DFT results

We ran r2SCAN meta-GGA on Pd5In (space group Cmmm) and found that its maximum first-shell Pd–neighbour separation r_max is 2.825 angstrom.